{"formula": "H3Br4O2Cl", "sg": "P1", "xc": "optB86b-vdW", "unit cell volume (Z = 1) [Å³]": 227.2}
{"formula": "Y3AgAl3Si2", "sg": "P-62m, #189", "xc": "HSE06 hybrid DFT", "volume of the unit cell [Å³]": 178.8, "number of atoms in the cell": 9}
{"formula": "Ta2NbWSe8", "sg": "P2/m", "xc": "PW91", "unit cell volume [Å³]": 265.3, "number of formula units Z": 1, "volume per atom [Å³]": 22.11}
{"formula": "Ga4AlN2As3", "sg": "R3m, #160", "xc": "HSE06 hybrid DFT", "unit cell volume (hexagonal axes, Z = 3) [Å³]": 532.5}
{"formula": "ZrNi2Sn", "sg": "P63/mmc", "xc": "r2SCAN meta-GGA", "volume of the conventional unit cell (Z = 2) [Å³]": 126.7, "volume per atom [Å³]": 15.84}
{"formula": "MnGa2O4", "sg": "Fd-3m", "xc": "r²SCAN+U", "volume of the conventional unit cell (56 atoms) [Å³]": 604.2}
{"formula": "Au3Si", "sg": "Fm-3m, #225", "xc": "DFT (PBEsol)", "volume of the unit cell [Å³]": 267.9, "number of formula units Z": 4}
{"formula": "Ta5Mo", "sg": "Cmmm, #65", "xc": "SevenNet-0 (machine-learned potential)", "volume of the unit cell (Z = 2) [Å³]": 213.6}
{"formula": "Be2VF7", "sg": "Imma, #74", "xc": "r²SCAN+U", "volume of the conventional unit cell [Å³]": 931.2, "number of atoms in the cell": 40}
{"formula": "Hf4Ti2SiGeO16", "sg": "P-4m2", "xc": "r2SCAN meta-GGA", "conventional cell volume (24 atoms) [Å³]": 277.9}
{"formula": "Cs2NaInBr4", "sg": "P2/m, #10", "xc": "AM05", "cell volume V (8 atoms) [Å³]": 319.2}
{"formula": "CuNi3O4", "sg": "P4/nmm, #129", "xc": "r2SCAN meta-GGA", "unit cell volume [Å³]": 146.6, "number of formula units Z": 2, "volume per atom [Å³]": 9.160}